LaAu3TlIn3 (space group No. 25) by r²SCAN => unit cell volume (Z = 1) 194.6 Å³
KCdBiCl6 (space group No. 149) by MACE-MPA-0 (machine-learned potential) => unit cell volume (9 atoms) 300.9 Å³
C22H16Cl4CuS18 (space group No. 2) by r2SCAN+rVV10 => unit cell volume 891.8 Å³, number of formula units Z 1
LiTl3Cl4 (space group I-43m) by r2SCAN+rVV10 => unit cell volume 425.4 Å³, number of formula units Z 2, volume per atom 26.59 Å³
VCrB3 (space group No. 63) by GGA-PBE => unit cell volume 160.8 Å³, number of atoms in the cell 20
SiSe2 (space group P-3m1) by r2SCAN+D3(BJ) => unit cell volume 64.50 Å³, number of atoms in the cell 3
Mg3Sb2 (space group No. 164) by PW91 => unit cell volume 134.6 Å³, number of formula units Z 1
Cs2TiWN4 (space group No. 82) by GGA-PBEsol => unit cell volume (16 atoms) 315.7 Å³
Fe2CoPt (space group No. 139) by GGA-PBEsol => unit cell volume (8 atoms) 97.02 Å³
PdPt2Sb2 (space group No. 166) by HSE => unit cell volume (hexagonal axes) 295.9 Å³, number of formula units Z 3
TiAg2Cu3Al4 (space group No. 8) by r²SCAN => unit cell volume 302.8 Å³, number of atoms in the cell 20
PtSn2 (space group Pnnm) by PET-OMAD-S (machine-learned potential) => unit cell volume 135.9 Å³, number of atoms in the cell 6
In2GaAlP4 (space group No. 160) by MACE-MPA-0 (machine-learned potential) => unit cell volume (hexagonal axes, 24 atoms) 569.1 Å³
Pt7Au (space group No. 225) by PET-OMat-S (machine-learned potential) => unit cell volume 506.8 Å³, number of atoms in the cell 32, volume per atom 15.84 Å³
SrAg2TiS4 (space group No. 23) by r²SCAN => unit cell volume (16 atoms) 365.9 Å³
Ti4NbW3Cu4 (space group No. 2) by PET-OMat-S (machine-learned potential) => unit cell volume (24 atoms) 360.5 Å³
Sc2PdPt3Si4 (space group No. 115) by r²SCAN => unit cell volume (Z = 1) 162.5 Å³
InGaAl2Sb4 (space group No. 82) by vdW-DF2 => unit cell volume (16 atoms) 546.8 Å³
K2Se2 (space group No. 189) by r²SCAN => unit cell volume 417.2 Å³, number of atoms in the cell 12
V2ReC (space group No. 194) by r²SCAN => unit cell volume (Z = 2) 92.72 Å³
GeTiO4 (space group No. 65) by MACE-MPA-0 (machine-learned potential) => unit cell volume (Z = 2) 122.5 Å³
ZrTe (space group P-6m2) by rSCAN => unit cell volume 48.42 Å³, number of atoms in the cell 2
CaCo5 (space group No. 191) by r²SCAN => unit cell volume 84.18 Å³, number of atoms in the cell 6
NaRhO2 (space group R3m) by MACE-MPA-0 (machine-learned potential) => unit cell volume (hexagonal axes) 140.1 Å³, number of atoms in the cell 12